DFT results

| Compound | Symmetry | Functional | Unit cell volume [Å³] | Number of formula units Z | Volume per atom [Å³] |
|---|---|---|---|---|---|
| Mg3ZnZr4Bi4 | I4mm | BEEF-vdW | 596.2 | 2 | 24.84 |